AM05 predicts that V<sub>Sn</sub><sup>0</sup> (site 3 of 3) in AuCu<sub>6</sub>Sn<sub>5</sub> (P-6m2) (relative to the pure elements, supercell of 36 atoms) (remark: doubtful: it includes the strain energy of another functional's geometry) has an energy of formation of 1.81 eV.

r²SCAN+U gives Ni7(PO4)6 (P-1) (remark: the magnetic order is undecided) a largest local moment of 1.69 μ_B, a J<sub>s</sub> of 0.30 T, an absolute value of the spin polarization at E<sub>F</sub> of 100 % and an energy of the lowest non-ferromagnetic order relative to the ferromagnetic state of 2 meV per magnetic atom.

r²SCAN+U predicts that PbCo(SO<sub>4</sub>)<sub>2</sub> (C2/m) has a m<sub>h</sub>* along b of 3.8 m₀ and a hole eff. mass (a direction) of 4.0 m₀.

r²SCAN gives ScTiFe3Si (P63mc) a largest local moment of 2.18 μ_B, a J<sub>s</sub> of 0.59 T and an absolute value of the spin polarization at E<sub>F</sub> of 29 %.

r²SCAN+rVV10 predicts that Cu<sub>2</sub>NiGeTe<sub>4</sub> (I-42m) has a number of electrons in occupied 4p states per Ge atom of 2.4, a number of electrons in occupied 5s states per Te atom of 1.8, an E<sub>F</sub>-referenced center of mass of the occupied Te 5s partial DOS of -11.79 eV, a number of electrons in occupied 5p states per Te atom of 4.4 and an E<sub>F</sub>-referenced center of mass of the occupied Te 5p partial DOS of -3.42 eV.

r²SCAN gives YIrPO (P4/nmm) an ε<sub>2</sub> at 0.5 eV excluding the intraband (Drude) term of 0.19, an ε<sub>2</sub> at 0.75 eV excluding the intraband (Drude) term of 3.1, an ε<sub>2</sub> at 1 eV excluding the intraband (Drude) term of 3.8, an ε<sub>2</sub> at 1.25 eV excluding the intraband (Drude) term of 4.3, an ε<sub>2</sub> at 1.5 eV excluding the intraband (Drude) term of 4.9 and an ε<sub>2</sub> at 2 eV excluding the intraband (Drude) term of 6.0.

r²SCAN gives MnPt<sub>4</sub>CuGa<sub>2</sub> (P4/mmm) a plasma energy ħω_p of 5.12 eV, a root-mean-square Fermi velocity of 6.96 ×10⁵ m/s, a resistivity–mean free path product (ρλ) of 13.8 ×10⁻¹⁶ Ω m², a smallest intraband plasma frequency of 4.11 eV, a maximum plasma frequency of 5.56 eV and a resistivity × MFP along the best axis of 12.0 ×10⁻¹⁶ Ω m².

HSE gives Mg<sub>W</sub> in scheelite CaWO<sub>4</sub> (substituted fraction x = 1/8) a cell length a of 5.287 Å, a c lattice constant of 11.45 Å, an average distance from the dopant site to its 4 nearest neighbors of 1.985 Å and a volume change per atom of 1.311 %.

r²SCAN with HSE06 band edges predicts that Li<sub>Sr</sub> in Sr<sub>2</sub>LaGaO<sub>5</sub> (Fmmm) (8g (0.17, 0, 0)) has a (0/-) level relative to the valence band maximum of 0.86 eV and a (0/-) level's depth below the conduction band minimum of 4.12 eV.

r²SCAN gives CuIrF<sub>6</sub> (P-1) an elastic stiffness C24 of -5.8 GPa, an elastic stiffness C25 of 0.7 GPa, an elastic stiffness C26 of -1.2 GPa, an elastic stiffness C34 of 12.3 GPa, an elastic stiffness C35 of -9.4 GPa and an elastic stiffness C36 of -7.8 GPa.

r²SCAN with HSE06 band edges gives N<sub>Al</sub> in In<sub>2</sub>AlN<sub>3</sub> (Cmc2<sub>1</sub>) (μ<sub>i</sub> fixed by the host's decomposition phases) (remark: further charges may be stable) a charge-state +2 formation energy (E<sub>F</sub> at the VB maximum) of 4.07 eV and a charge-state +1 formation energy (E<sub>F</sub> at the VB maximum) of 4.95 eV.

r²SCAN gives V<sub>6</sub>WAl<sub>2</sub> (P-31m) a N_3d(E<sub>F</sub>) of V in states/(eV·V atom) of 1.29, a N_5d(E<sub>F</sub>) of W in states/(eV·W atom) of 0.49 and a N_3p(E<sub>F</sub>) of Al in states/(eV·Al atom) of 0.24.

r²SCAN+rVV10 gives cubic TaIr<sub>3</sub> (100) grown on TiO<sub>2</sub> (112) [I4<sub>1</sub>/amd] (remark: this method failed a lab check: work of separation) a work of separation of 2.73 J m-2.

r²SCAN gives MgHfNiIr (F-43m) a number of electrons in occupied 5d states per Hf atom of 3.2, an E<sub>F</sub>-referenced center of mass of the occupied Hf 5d partial DOS of -3.06 eV, a number of electrons in occupied 3d states per Ni atom of 8.9, an E<sub>F</sub>-referenced center of mass of the occupied Ni 3d partial DOS of -1.97 eV, a number of electrons in occupied 5d states per Ir atom of 8.2 and an E<sub>F</sub>-referenced center of mass of the occupied Ir 5d partial DOS of -3.15 eV.

r²SCAN predicts that CuPd<sub>2</sub>F<sub>6</sub> (P2<sub>1</sub>/c) has an enthalpy of formation of -1.54 eV per atom.

r²SCAN+rVV10 with HSE06 band edges predicts that a film of orthorhombic Ca<sub>2</sub>Ga<sub>2</sub>O<sub>5</sub> (010) on trigonal SiO<sub>2</sub> (10-10) has an E<sub>v</sub>(Ca<sub>2</sub>Ga<sub>2</sub>O<sub>5</sub>) - E<sub>v</sub>(SiO<sub>2</sub>) of 1.85 eV and an E<sub>c</sub>(Ca<sub>2</sub>Ga<sub>2</sub>O<sub>5</sub>) - E<sub>c</sub>(SiO<sub>2</sub>) of -2.01 eV.